Simulation summary

Within HSE06 + spin-orbit coupling, electrons in BaZnOTe in P63mc is found to have a maximum power factor per unit relaxation time (PF/τ) for Seebeck magnitudes ≥ 100 μV/K at 300 K of 10 ×10¹⁰ W/(m K² s).
Conduction-band electrons in CaTaNbO₆ in P-31c was studied in r²SCAN + spin-orbit coupling (remark: The electrons are so heavy that they may hop rather than move in bands, which the calculation assumes), where its highest power factor normalised by the relaxation time at 300 K equals 8.8 ×10¹⁰ W/(m K² s), its highest power factor normalised by the relaxation time at 600 K equals 11 ×10¹⁰ W/(m K² s) and its highest power factor normalised by the relaxation time at 900 K equals 13 ×10¹⁰ W/(m K² s).
Electrons in Ru2TiGe in Fm-3m was studied in r²SCAN + spin-orbit coupling (remark: The undoped crystal's own electrons and holes change the coefficient by 10 μV/K or more up to 10¹⁹ per cm³ at 300 K, up to 10²⁰ at 600 K and up to 10²¹ at 900 K, and the second set's often at heavier doping and lower temperature too. Those values, of which some even have their sign reversed, hang on the gap, and on giving electrons and holes the same relaxation time. HSE06 gives these bands a gap of 0.69 eV), where its maximum power factor per unit relaxation time (PF/τ) for Seebeck magnitudes ≥ 100 μV/K at 300 K equals 8.3 ×10¹⁰ W/(m K² s).
Conduction-band electrons in La₂BiO₅ in P2₁/c was studied in r²SCAN + spin-orbit coupling (remark: The undoped crystal's own electrons and holes change the coefficient by 10 μV/K or more up to 10²⁰ per cm³ at 300 K, up to 10²⁰ at 600 K and up to 10²¹ at 900 K, and the second set's often at heavier doping and lower temperature too. Those values hang on the gap, and on giving electrons and holes the same relaxation time. r2SCAN usually makes a gap too narrow. HSE06 gives these bands a gap of 0.11 eV), where its highest power factor normalised by the relaxation time at 300 K equals 11 ×10¹⁰ W/(m K² s), its highest power factor normalised by the relaxation time at 600 K equals 12 ×10¹⁰ W/(m K² s) and its highest power factor normalised by the relaxation time at 900 K equals 7.8 ×10¹⁰ W/(m K² s).
Within r²SCAN + spin-orbit coupling, holes in Ba3SrNb2O9 in P-3m1 is found to have a highest power factor normalised by the relaxation time at 300 K of 25 ×10¹⁰ W/(m K² s), a highest power factor normalised by the relaxation time at 600 K of 38 ×10¹⁰ W/(m K² s) and a highest power factor normalised by the relaxation time at 900 K of 43 ×10¹⁰ W/(m K² s).
Mobile holes (h⁺) in BaSrGa₄O₈ in Imm2 was studied in r²SCAN + spin-orbit coupling (remark: The holes are so heavy that they may hop rather than move in bands, which the calculation assumes), where its highest power factor normalised by the relaxation time at 300 K equals 11 ×10¹⁰ W/(m K² s), its highest power factor normalised by the relaxation time at 600 K equals 12 ×10¹⁰ W/(m K² s) and its highest power factor normalised by the relaxation time at 900 K equals 12 ×10¹⁰ W/(m K² s).
Mobile holes (h⁺) in half-Heusler VCoSn in F-43m was studied in r²SCAN + spin-orbit coupling (remark: The undoped crystal's own electrons and holes change the coefficient by 10 μV/K or more up to 10¹⁸ per cm³ at 600 K and up to 10¹⁹ at 900 K, and the second set's often at heavier doping and lower temperature too. Those values hang on the gap, and on giving electrons and holes the same relaxation time), where its highest power factor normalised by the relaxation time at 300 K equals 53 ×10¹⁰ W/(m K² s), its highest power factor normalised by the relaxation time at 600 K equals 110 ×10¹⁰ W/(m K² s) and its highest power factor normalised by the relaxation time at 900 K equals 130 ×10¹⁰ W/(m K² s).
Conduction-band electrons in K₂SiP₂ in Ibam was studied in HSE06 + spin-orbit coupling, where its highest power factor normalised by the relaxation time at 300 K equals 8.0 ×10¹⁰ W/(m K² s), its highest power factor normalised by the relaxation time at 600 K equals 22 ×10¹⁰ W/(m K² s) and its highest power factor normalised by the relaxation time at 900 K equals 42 ×10¹⁰ W/(m K² s).
Within r²SCAN + spin-orbit coupling, electrons in Sc2S3 in Fddd is found to have a highest power factor normalised by the relaxation time at 300 K of 12 ×10¹⁰ W/(m K² s), a highest power factor normalised by the relaxation time at 600 K of 30 ×10¹⁰ W/(m K² s) and a highest power factor normalised by the relaxation time at 900 K of 47 ×10¹⁰ W/(m K² s).
Conduction-band electrons in BiSe₂ (bismuth diselenide) in C2/m was studied in r²SCAN + spin-orbit coupling (remark: The undoped crystal's own electrons and holes change the coefficient by 10 μV/K or more up to 10¹⁸ per cm³ at 600 K and up to 10¹⁹ at 900 K, and the second set's often at heavier doping and lower temperature too. Those values hang on the gap, and on giving electrons and holes the same relaxation time. r2SCAN usually makes a gap too narrow. HSE06 gives these bands a gap of 0.70 eV), where its highest power factor normalised by the relaxation time at 300 K equals 9.1 ×10¹⁰ W/(m K² s), its highest power factor normalised by the relaxation time at 600 K equals 22 ×10¹⁰ W/(m K² s) and its highest power factor normalised by the relaxation time at 900 K equals 31 ×10¹⁰ W/(m K² s).
Within HSE06 + spin-orbit coupling, mobile holes (h⁺) in KAg₂PS₄ in I-42m is found to have a maximum power factor per unit relaxation time (PF/τ) for Seebeck magnitudes ≥ 100 μV/K at 300 K of 3.0 ×10¹⁰ W/(m K² s) and a maximum power factor per unit relaxation time (PF/τ) for Seebeck magnitudes ≥ 100 μV/K at 600 K of 26 ×10¹⁰ W/(m K² s).
Mobile holes (h⁺) in GeSe (germanium monoselenide) in R-3m was studied in r²SCAN + spin-orbit coupling (remark: The undoped crystal's own electrons and holes change the coefficient by 10 μV/K or more up to 10¹⁹ per cm³ at 300 K, up to 10²⁰ at 600 K and up to 10²⁰ at 900 K, and the second set's often at heavier doping and lower temperature too. Those values, of which some even have their sign reversed, hang on the gap, and on giving electrons and holes the same relaxation time. r2SCAN usually makes a gap too narrow. HSE06 gives these bands a gap of 0.23 eV), where its maximum power factor per unit relaxation time (PF/τ) for Seebeck magnitudes ≥ 100 μV/K at 900 K equals 22 ×10¹⁰ W/(m K² s).